1. BaHf2O5 (space group Fddd): DFT (r2SCAN) E_form -3.63 eV atom⁻¹
2. CuSe (space group F-43m): DFT (r2SCAN) E_form -0.19 eV atom⁻¹; vs experiment: CuSe (P63/mmc): formation enthalpy -39.5 kJ/mol (298 K)
3. HoGaBr6 (space group P-1): r2SCAN+rVV10 E_form -1.50 eV atom⁻¹
4. monoclinic Pb2KP5O15 (space group Pc): DFT (r2SCAN) E_form -2.24 eV atom⁻¹
5. triclinic C11H8ClN3O (space group P-1): r2SCAN+rVV10 E_form -0.08 eV atom⁻¹
6. tetragonal GaIr6Fe (space group P4/mmm): DFT (r2SCAN) E_form -0.08 eV atom⁻¹
7. rhombohedral GaIn4NSb4 (space group R3m): DFT (PBEsol) E_form 0.14 eV atom⁻¹
8. tetragonal In7Pt2Ca (space group I4/mmm): DFT (r2SCAN) E_form -0.54 eV atom⁻¹